With DFT (PBEsol), we obtain for La2PSe (P4/mmm) a density ρ of 5.981 g/cm³, a ⟨d_NN⟩ of 2.993 angstrom, an average distance from Se to its 6 nearest neighbors of 2.997 angstrom and an average distance from P to its 6 nearest neighbors of 2.997 angstrom.